Computed values

Task: estimate the DFT (r2SCAN) result for Cu3RhO6 (space group R3).
Answer: hole mass (in the ab plane) 2.1 m_e and hole mass (along c) 1.4 m_e

Task: estimate the DFT (r2SCAN) result for Mo₂MnMgO₈ (space group #3) (+1% biaxial strain in (010), no Poisson relaxation).
Answer: mean electron effective mass 1.54 m_e

Q: What does DFT (r2SCAN) give for B2 RuAl (space group Pm-3m)?
A: The absorption of a small sphere in water (400 to 700 nm) is 28 μm²/μm³ and the absorption of a small sphere in water (700 to 1350 nm) is 1.9 μm²/μm³.

Q: What does DFT (r2SCAN) give for Ru₂MgO₆ (space group #150) (at a temperature of 600 K)?
A: The frequency below which heat is carried (50%) is 78 cm-1 and the frequency below which heat is carried (90%) is 178 cm-1.

Q: What does DFT (r2SCAN) give for Ti₄B₂C₂O (space group #164)?
A: The formation energy is -1.47 eV/atom.

Task: estimate the strained cells' levels (r²SCAN, without spin-orbit coupling) result for CdCu₂SiTeS₃ (space group #8).
Answer: electrons' deformation potential 5.0 eV

Task: estimate the DD-RSH-CAM result for Li_Mg in calcium titanate-type Al₂MgO₄ (remark: further charges may be stable).
Answer: transition level above valence band (0/-1) 2.17 eV and transition level below conduction band (0/-1) 6.93 eV

Task: estimate the DFT (r2SCAN) result for Nb₃Ca₂O₈ (space group #12).
Answer: bulk modulus 137 GPa